First-principles data

| crystal | symmetry | case | functional | remark | result |
|---|---|---|---|---|---|
| ScHfFe2 | Fm-3m | - | DFT-r2SCAN | - | formation energy per atom 0.02 eV/atom |
| LaSc3S6 | P21/m | at 300 K | DFT-r2SCAN | - | median v_g of heat-carrying phonons along the direction of lowest κ 1.9 km s⁻¹; median relaxation time of heat-carrying phonons along the lowest-κ direction 9.6 ps |
| hexagonal LiPd(0001) grown on cubic ZrC(100) | - | - | r2SCAN+rVV10 | - | work of separation (WoS) 2.22 J/m^2; closest atomic contact across the interface 2.10 Å; contact potential difference Φ(LiPd) − Φ(ZrC) 1.15 eV |
| TiMo2N4 | Pnnm, no. 58 | - | DFT-r2SCAN | - | cell volume per atom 10.5 A^3/atom |
| Ta3W5C3N5 | Pm, no. 6 | neutral C-site vacancy (V_C) (next to 3 Ta and 2 W), 32-atom cell, from the pure elements | r2SCAN+SOC | doubtful: it includes the strain energy of another functional's geometry | formation enthalpy 0.85 eV |
| powellite (CaMoO4) | - | hole-type charge carriers | HSE06+SOC | - | maximum PF/τ at 300 K 23 ×10¹⁰ W/(m K² s); maximum PF/τ at 600 K 34 ×10¹⁰ W/(m K² s); maximum PF/τ at 900 K 36 ×10¹⁰ W/(m K² s) |
| BaTeS3 | Pna2_1, no. 33 | - | r2SCAN+rVV10 and r2SCAN | signs depend on the cell's orientation | piezoelectric constant d15 -15.2 pC/N; piezoelectric constant d24 -14.5 pC/N; piezoelectric constant d31 0.4 pC/N; piezoelectric constant d32 -0.7 pC/N; piezoelectric constant d33 -3.7 pC/N |
| TiMoS3Se | P3m1, no. 156 | +1.5% uniaxial strain along [11-20] | r2SCAN+D3(BJ) | - | lowest zone-centre optic mode frequency (negative when imaginary) 29.01 1/cm |